Computed values

- PdAuAl (P-62m): DFT-r2SCAN L* value 83, colour parameter a* 0.00, CIELAB yellow-blue coordinate b* 0.00, CIELAB chroma 1
- barium nickel bismuth arsenide BaNiBiAs (P4/nmm, no. 129): r2SCAN+rVV10 L* value 76, colour parameter a* 6, CIELAB yellow-blue coordinate b* 9, CIELAB chroma 11
- Al-Sn compound AlSn4 (P2/c, no. 13): DFT-r2SCAN L* value 92, colour parameter a* 0.00, CIELAB yellow-blue coordinate b* 0.00, CIELAB chroma 0.00
- yttrium copper germanide YCu6Ge2 (P4/mmm, no. 123): DFT-r2SCAN L* value 80, colour parameter a* 3, CIELAB yellow-blue coordinate b* 6, CIELAB chroma 7